DFT results

crystal & symmetry & functional & result \\
\hline
RbZnAs & P63/mmc & HSEsol & volume of the unit cell 166.3 Å³; number of atoms in the cell 6; volume per atom 27.71 Å³ \\
In₃GaAl₂N₆ & Cm & PBEsol & volume of the unit cell (Z = 2) 312.6 Å³ \\
B2 ScZn & - & r2SCAN & conventional cell volume (2 atoms) 36.94 Å³; volume per atom 18.47 Å³ \\
Ti₆GaAs₂ & P6̄2m & HSE06 & volume of the conventional unit cell (Z = 1) 143.7 Å³; volume per atom 15.97 Å³ \\
tetragonal PtO & - & r2SCAN & cell volume V (4 atoms) 51.87 Å³ \\
MgCdHg₂S₄ & Pmm2 & r2SCAN & cell volume 200.1 Å³; number of formula units Z 1; volume per atom 25.01 Å³ \\
Cu2HgSiSe2Te2 & C2 & PET-MAD-S 1.6 (machine-learned potential) & volume of the unit cell 403.6 Å³; number of atoms in the cell 16 \\
GeTiN₂ & R3̄m & SevenNet-l3i5 (machine-learned potential) & unit-cell volume (hexagonal axes) 136.6 Å³; number of formula units Z 3 \\
Mg₂CuGaSe₄ & Aem2 & PBEsol & unit cell volume 759.8 Å³; number of formula units Z 4 \\
CoPdSi2 & P21 & PET-OMat-S (machine-learned potential) & cell volume 100.7 Å³; number of atoms in the cell 8 \\
Rb₂AgRhH₆ & P3̄m1 & OFR2 & unit cell volume 158.0 Å³; number of atoms in the cell 10 \\
SrGeO₃ & Pm3̄m & revPBE+D3 & cell volume V (5 atoms) 56.10 Å³ \\